Simulation summary

PBEsol run on GaAlB2N4 (Pm) finished: lowest zone-centre optic mode frequency (negative when imaginary) = 200.7 cm⁻¹, relative permittivity ε_r (electronic contribution, averaged over directions) = 5.143, mean linear expansion coefficient α at 300 K = 3.483 ppm/K, Gruneisen gamma at 300 K = 1.025, heat capacity at constant pressure (300 K) = 106.64 J/(mol K), S_298.15 = 68.408 J/(mol K)
r2SCAN run on CuAu-ordered GaAlAs2 (P-4m2) finished: S_vib(50 K) = 11.2 J/(mol K), S_vib(100 K) = 36.8 J/(mol K), S_vib(200 K) = 83.2 J/(mol K), S_vib(298 K) = 117.6 J/(mol K), S_vib(600 K) = 183.6 J/(mol K), S_vib(1000 K) = 234.0 J/(mol K)
r2SCAN run on RbK6NaO (P1) finished: E above hull = 43 meV atom⁻¹, atomization energy per atom = 1.46 eV/atom, N(E_F) = 0.54 per eV per atom, band value of the electronic specific heat coefficient = 11.43 mJ/(mol K²), mass density = 1.18 g/cc
r2SCAN run on ZnGa2Se2S2 (C2) finished: constant-volume heat capacity at 50 K = 47.6 J/(mol K), constant-volume heat capacity at 100 K = 98.7 J/(mol K), constant-volume heat capacity at 200 K = 145.6 J/(mol K), constant-volume heat capacity at 298 K = 160.3 J/(mol K), constant-volume heat capacity at 600 K = 170.8 J/(mol K), constant-volume heat capacity at 1000 K = 172.9 J/(mol K)
PBEsol+DMFT run on VCo5Al2 (R-3m) finished: electronic specific-heat coefficient γ = 123.60 mJ/(mol K²)
r²SCAN+rVV10 run on RbYTe2 (P63/mmc) finished: S_vib(50 K) = 32.8 J/(mol K), S_vib(100 K) = 82.0 J/(mol K), S_vib(200 K) = 144.4 J/(mol K), S_vib(298 K) = 183.2 J/(mol K), S_vib(600 K) = 252.0 J/(mol K), S_vib(1000 K) = 302.8 J/(mol K)
r²SCAN+rVV10 run on ZnInGaSe4 (I-4) finished: S_vib(50 K) = 37.1 J/(mol K), S_vib(100 K) = 98.7 J/(mol K), S_vib(200 K) = 195.3 J/(mol K), S_vib(298 K) = 259.7 J/(mol K), S_vib(600 K) = 378.7 J/(mol K), S_vib(1000 K) = 466.9 J/(mol K)
r2SCAN run on Fe2Ir3Zn (P4/mmm) finished: E above hull = 20 meV atom⁻¹, atomization energy per atom = 5.57 eV/atom, N(E_F) = 0.34 per eV per atom, band value of the electronic specific heat coefficient = 4.80 mJ/(mol K²), mass density = 15.35 g/cc, DFT+SOC formation energy = -0.193 eV/atom
PBEsol+DMFT run on Mg2Ni4AsP3 (Amm2) finished: electronic specific-heat coefficient γ = 11.23 mJ/(mol K²)
r2SCAN run on SrGa2S4 (Cccm) finished: S_vib(50 K) = 23.1 J/(mol K), S_vib(100 K) = 70.0 J/(mol K), S_vib(200 K) = 152.6 J/(mol K), S_vib(298 K) = 212.8 J/(mol K), S_vib(600 K) = 328.3 J/(mol K), S_vib(1000 K) = 415.8 J/(mol K)
r2SCAN run on Ag3Bi (P63/mmc) finished: E above hull = 81 meV atom⁻¹, atomization energy per atom = 2.64 eV/atom, N(E_F) = 0.27 per eV per atom, band value of the electronic specific heat coefficient = 2.56 mJ/(mol K²), mass density = 10.76 g/cc, DFT+SOC formation energy = 0.096 eV/atom
r2SCAN run on LaAg3Ga2 (Cmmm) finished: E above hull = 77 meV atom⁻¹, atomization energy per atom = 3.37 eV/atom, N(E_F) = 0.39 per eV per atom, band value of the electronic specific heat coefficient = 5.46 mJ/(mol K²), mass density = 8.29 g/cc
r2SCAN run on Fe3Pd12Au (P4/mmm) finished: E above hull = 7 meV atom⁻¹, atomization energy per atom = 4.31 eV/atom, N(E_F) = 0.65 per eV per atom, band value of the electronic specific heat coefficient = 24.5 mJ/(mol K²), mass density = 11.61 g/cc, DFT+SOC formation energy = -0.141 eV/atom
r2SCAN run on Ti5Si3C (P63/mcm) finished: E above hull = 0.0 meV atom⁻¹, atomization energy per atom = 5.88 eV/atom, N(E_F) = 0.57 per eV per atom, band value of the electronic specific heat coefficient = 11.97 mJ/(mol K²), mass density = 4.50 g/cc
r2SCAN run on V12CuAl3 (Pmmm) finished: E above hull = 84 meV atom⁻¹, atomization energy per atom = 4.55 eV/atom, N(E_F) = 1.14 per eV per atom, band value of the electronic specific heat coefficient = 42.9 mJ/(mol K²), mass density = 5.75 g/cc
PBEsol+DMFT run on Zr2TaVN2 (P4mm) finished: electronic specific-heat coefficient γ = 8.970 mJ/(mol K²)
r2SCAN run on Sr4Al6O12Se (I-43m) finished: constant-volume heat capacity at 50 K = 94 J/(mol K), constant-volume heat capacity at 100 K = 198 J/(mol K), constant-volume heat capacity at 200 K = 331 J/(mol K), constant-volume heat capacity at 298 K = 414 J/(mol K), constant-volume heat capacity at 600 K = 518 J/(mol K), constant-volume heat capacity at 1000 K = 552 J/(mol K)
r²SCAN+rVV10 run on Al0.39Ta0.36Ti0.25O1.985 glass (remark: a learned potential made the glass) finished: vibrational entropy at 300 K = 2.07 k_B per atom, zero-point vibrational energy = 79.3 meV atom⁻¹
r2SCAN run on FeNi6Cu (P-6m2) finished: E above hull = 54 meV atom⁻¹, atomization energy per atom = 4.57 eV/atom, N(E_F) = 0.63 per eV per atom, band value of the electronic specific heat coefficient = 11.92 mJ/(mol K²), mass density = 9.06 g/cc
r2SCAN run on HfBe13 (Fm-3c) finished: E above hull = 0.0 meV atom⁻¹, atomization energy per atom = 4.17 eV/atom, N(E_F) = 0.18 per eV per atom, band value of the electronic specific heat coefficient = 6.0 mJ/(mol K²), mass density = 3.99 g/cc, DFT+SOC formation energy = -0.186 eV/atom; vs expt.: density = 3.93 g/cm³ (X-ray)
r2SCAN run on Ca2Ta2O6F (Fd-3m) finished: E above hull = 77 meV atom⁻¹, atomization energy per atom = 6.76 eV/atom, N(E_F) = 0.14 per eV per atom, band value of the electronic specific heat coefficient = 3.7 mJ/(mol K²), mass density = 6.71 g/cc, DFT+SOC formation energy = -3.306 eV/atom
r2SCAN run on Nb3Mo3Si2 (R32) finished: E above hull = 39 meV atom⁻¹, atomization energy per atom = 6.13 eV/atom, N(E_F) = 0.35 per eV per atom, band value of the electronic specific heat coefficient = 6.48 mJ/(mol K²), mass density = 8.34 g/cc
PBEsol+DMFT run on CoAlGe (I-4m2) finished: electronic specific-heat coefficient γ = 5.772 mJ/(mol K²)
r2SCAN run on K4UO2(PO4)2 (P42/nmc) finished: S_vib(50 K) = 51 J/(mol K), S_vib(100 K) = 151 J/(mol K), S_vib(200 K) = 311 J/(mol K), S_vib(298 K) = 428 J/(mol K), S_vib(600 K) = 673 J/(mol K), S_vib(1000 K) = 877 J/(mol K)